Calculated properties

Ag1 In2 (P6_3/mmc, #194) by HSE12s => electronic density of states near the Fermi level (within about 0.4 eV) 0.293 states/eV per atom
P-62m CaP(10-10) on C2/c LaNbO4(010) by r2SCAN+rVV10 => work of separation 1.08 J/m^2, minimum interfacial distance 2.22 Å, interface dipole Δ -0.57 eV
As2 Ba1 Ce1 Pt2 (P-3m1, #164) by r²SCAN => real relative permittivity (n² − k²) at 633 nm 3.3, imaginary part of the relative permittivity at 633 nm 11
Ag1 K1 O1 (I4/mmm, #139), cadmium on the silver site by r2SCAN with HSE06 band edges => ZPL energy for hole capture by the 0 charge state 2.00 eV, Franck–Condon relaxation energy on hole trapping by the 0 charge state 0.54 eV, ⟨ħω⟩ (h⁺ capture, initial q = 0) 38 meV, lower bound on the Huang–Rhys factor S for hole capture in charge state 0 14.0, ΔEb (classical, nonradiative hole capture, q = 0) 1.00 eV, Eem (radiative h⁺ capture, initial charge 0) 1.46 eV
HZO (Pc, #7), complex formed by the zirconium vacancy and tantalum on the hafnium site, an ordered alloy by r²SCAN (remark: Ta_Hf–v_Zr can rearrange into a lower defect; v_Zr can rearrange into a lower defect) => binding energy Eb for Ta_Hf^+ + V_Zr^2- ⇌ (Ta_Hf-V_Zr)^- (> 0 is attractive) 0.64 eV, binding energy Eb for Ta_Hf^+ + V_Zr^4- ⇌ (Ta_Hf-V_Zr)^3- (> 0 is attractive) 0.89 eV, binding energy Eb for Ta_Hf^0 + V_Zr^4- ⇌ (Ta_Hf-V_Zr)^4- (> 0 is attractive) 0.35 eV
ZrF4 (P21/c), Cl on F's site, site 4e at 0.14 0.66 0.52 by r2SCAN with HSE06 band edges (remark: further charges may be stable) => ε(4+/2+) − Ev 0.88 eV, Ec − ε(4+/2+) 6.97 eV, ε(2+/+) − Ev 2.15 eV, Ec − ε(2+/+) 5.69 eV, ε(+/0) − Ev 2.34 eV, donor ionization energy (+/0) 5.50 eV
Ac1 Bi3 S6 (P2_1/m, #11), bismuth interstitial, in the growth that favours it most by r2SCAN+rVV10 with HSE06 band edges => E_form at the VBM (q = +3) -2.82 eV
B2 Ba1 Se6 (Cmce, #64) by r2SCAN shifted to the HSE06 gap => long-wavelength refractive index 2.40, electronic dielectric constant 5.76, refractive index at a wavelength of 589 nm 2.55, Δn (long-wavelength limit) 0.071, birefringence at 589 nm 0.096, direct absorption onset at α = 1 μm⁻¹ 2.94 eV
Si3 Ta1 Ti2 (P2/m, #10) by MACE-MPA-0 (machine-learned potential) (remark: without LO-TO splitting) => highest-frequency Γ mode without LO–TO splitting 339 1/cm
Cu8 Si1 (I4/mmm, #139), (301) surface plane by r²SCAN => workfunction 4.9 eV
Ag2MgGaS4 (I-4) by r²SCAN => calculated E_gap 0.0 eV
Co3 V2 Zr1 (P4/mmm, #123) by PBEsol+DMFT => largest local d moment surviving at long times in the paramagnet 0.721 Bohr magnetons, largest instantaneous d-shell magnetic moment 1.883 Bohr magnetons, quasiparticle mass enhancement factor m*/mb 1.757
scheelite-type zirconium orthosilicate, aluminum on the silicon site by r2SCAN with HSE06 band edges => FWHM at 300 K of the luminescence from electron capture by a centre of charge 0 0.67 eV
Ag2 Ge1 Hg1 S2 Te2 (C2, #5) by r2SCAN and r2SCAN+rVV10 => largest ωLO among the polar modes 382 1/cm
bilayer with tin monosulfide on top of tin disulfide by r2SCAN+rVV10 (remark: unreliable, as it has next to no gap) => interfacial binding energy (Eb) 15.97 meV Å⁻², interlayer separation 3.315 Å, interface dipole Δ -0.25 eV
C7H12NO5P (P-1, #2) by r2SCAN+rVV10 => energy offset between the first and second valence bands 0.04 eV